Calculations on LuScIr2 [Fm-3m] with PBE yield a total spin moment of 0.00 μB per formula unit.
With r2SCANh, we obtain for FeInBr6 [P-1] a magnetic moment of 0.00 μB/formula unit.